Simulation summary

crystal & symmetry & functional & computed band gap of a free layer [eV] \\
\hline
Ta7S12 & #12 & r2SCAN+rVV10 & 0.00 \\